First-principles data

crystal & symmetry & method & remark & result \\
\hline
Fe3Si2O8 & P21/c & r2SCAN+U & - & total spin moment per formula unit 0.00 μB \\
NbSc₄Sr₂Ba₃O₁₃ & P4/mmm, tetragonal & r2SCAN & - & total spin moment 0.00 μB per formula unit \\
CoRh₂Ir₈ & C2/m, monoclinic & HSE06 & other calculations of this phase find no net moment & total magnetic moment per formula unit 2.47 μB \\
BeZnSi₂N₄ & Pc, monoclinic & optB86b-vdW & - & total magnetic moment 0.00 μB/formula unit \\
ScYSe₂I₂ & P2₁/m, monoclinic & vdW-DF-cx & - & magnetic moment 0.00 μB/formula unit \\
FeMn₂Ti₃ & P4/mmm, tetragonal & optB88-vdW+SOC & - & total spin moment per formula unit 0.88 μB \\
TiZrZn₂N₄ & P3m1, trigonal & PBEsol & - & magnetic moment per formula unit 0.00 μB \\
AlGa₇Sb₄As₄ & P-42m, tetragonal & r2SCAN+rVV10 & - & total spin moment per formula unit 0.00 μB \\